Calculated properties

hybrid DFT (HSE06) run on As2TeSe2 (C2/m) finished: calculated band gap = 1.0 eV [measured: As2TeSe2 (amorphous): optical gap 1.01 eV (optical absorption edge)]
DFT (r2SCAN) run on Ba2Sc2O5 (C2/m, no. 12) finished: calculated band gap = 4.2 eV
hybrid DFT (HSE06) run on β-SeO2 (Pmc21) finished: calculated band gap = 5.2 eV
hybrid DFT (HSE06) run on Sr2Ca2Bi2O (I4/mmm, no. 139) finished: calculated band gap = 1.3 eV
hybrid DFT (HSE06) run on Li6CuF8 (I4/mmm) finished: calculated band gap = 4.2 eV
DFT (r2SCAN) run on Au2InGa2 (P63/mmc), +3% uniaxial strain along [0001] finished: calculated band gap = 0.0 eV
hybrid DFT (HSE06) run on LaRh2B2C (I4/mmm, no. 139), keeping the LaRh2B2N lattice finished: calculated band gap = 0.0 eV
TPSS run on VRu2Ga (P4_2/mmc, no. 131) finished: calculated band gap = 0.0 eV
evGW0@PBEsol run on YCuSSe (Cmm2, no. 35) finished: calculated band gap = 1.8 eV
M11 run on GaAl2Sb3 (Imm2) finished: calculated band gap = 5.0 eV
PBEsol+SOC run on CaSn2 (P-3m1, no. 164) finished: calculated band gap = 0.0 eV
DFT (r2SCAN) run on Cd2Be2S3Se (R3m) finished: calculated band gap = 2.1 eV
hybrid DFT (HSE06) run on CdSbS2Br (C2/m, no. 12) finished: calculated band gap = 2.3 eV
hybrid DFT (HSE06) run on LaCu3P2 (C2/m, no. 12), (100) surface plane, 6.6 Å thick film finished: calculated band gap = 0.0 eV
rev-vdW-DF2 run on Hf2TaS2Se4 (P3m1), +1.6% uniaxial strain along [0001], other dimensions held finished: calculated band gap = 0.0 eV
evGW0@r2SCAN run on Ti4Co3IrBi4 (P-43m, no. 215) finished: calculated band gap = 1.1 eV